Computed values

Q: What does HSE06 with spin-orbit coupling where it matters, averaged at 300 K give for barium hexaselenodiphosphate(IV) (Ba2P2Se6) (P2_1/c)?
A: The HSE06 mean hole effective mass m_h* is 1.87 m_e.

Task: estimate the HSE06 with spin-orbit coupling where it matters, averaged at 300 K, over all directions result for alpha-silver aluminum oxide.
Answer: HSE06 mean hole effective mass m_h* 1.25 m_e